Computed values

When orthorhombic KTe3 in Amm2 is calculated with r2SCAN+rVV10, the volume of the conventional unit cell (8 atoms) is 278.0 Å³ and the volume per atom is 34.75 Å³.